Co2AlNi2 in C2/m by EAM (force field) => volume of the unit cell (Z = 2) 119.6 Å³
Sb3Te4 in R-3m by vdW-DF-cx => conventional cell volume (hexagonal axes) 657.9 Å³, number of formula units Z 3
CuCrZrSe4 in Cm by r²SCAN+rVV10 => unit cell volume (Z = 2) 286.2 Å³
KYCdTe3 in Cmcm by r²SCAN+rVV10 => unit cell volume 810.5 Å³, number of formula units Z 4
K2AgYBr6 in P21/c by r²SCAN+rVV10 => volume of the conventional unit cell 622.8 Å³, number of formula units Z 2
NbVCN in P3m1 by r2SCAN => volume of the unit cell 40.23 Å³, number of atoms in the cell 4
Hf5ZrAlAs2 in Amm2 by r2SCAN => unit cell volume 353.3 Å³, number of atoms in the cell 18, volume per atom 19.63 Å³
LaCuPH in P4/nmm by r2SCAN => cell volume V 127.3 Å³, number of formula units Z 2, volume per atom 15.91 Å³
Ga3V3N8 in P-6 by r2SCAN => cell volume 180.5 Å³, number of formula units Z 1
GaGeV8S16 in P-4m2 by r2SCAN => conventional cell volume (Z = 1) 462.8 Å³
Hf2VW3 in R-3m by PBE => cell volume (hexagonal axes, 18 atoms) 321.5 Å³
LaH2I in R-3m by HSE06+D3(BJ) => cell volume V (hexagonal axes) 468.9 Å³, number of formula units Z 6
body-centered tetragonal In by CHGNet 0.3.0 (machine-learned potential) => unit cell volume (2 atoms) 55.53 Å³, volume per atom 27.77 Å³
LiNbO3-type LiOsO3 in R3c by r2SCAN => unit cell volume (hexagonal axes, 30 atoms) 293.4 Å³
TiSb2O6F2 in P-3m1 by r²SCAN+D3(BJ) => unit cell volume 149.3 Å³, number of atoms in the cell 11
ordered Zr0.4Ti0.6N in I4/mmm by PBE => unit cell volume 216.1 Å³, number of atoms in the cell 20